DFT results

compound	space group	system	theory	highest power factor normalised by the relaxation time at 300 K [×10¹⁰ W/(m K² s)]	highest power factor normalised by the relaxation time at 600 K [×10¹⁰ W/(m K² s)]	highest power factor normalised by the relaxation time at 900 K [×10¹⁰ W/(m K² s)]
AlF3	Im-3	electron carriers	r2SCAN+SOC	3.1	8.7	16